Task: estimate the r2SCAN result for NpGe3 (Pm-3m).
Answer: cohesive energy 4.35 eV/atom, density 9.82 g/cm³ and formation energy with spin-orbit coupling -0.330 eV/atom

Task: estimate the r2SCAN result for Ba8PdAg2 (C2/m).
Answer: cohesive energy 2.57 eV/atom and density 4.21 g/cm³

Q: What does r2SCAN+rVV10 give for Na2PbUSe4 (P2/m)?
A: The cohesive energy is 4.07 eV/atom, the density is 6.25 g/cm³ and the formation energy with spin-orbit coupling is -1.273 eV/atom.

Task: estimate the r2SCAN+rVV10 result for Ba4Sr5Au2 (P2/m).
Answer: cohesive energy 2.62 eV/atom, density 3.93 g/cm³ and formation energy with spin-orbit coupling -0.238 eV/atom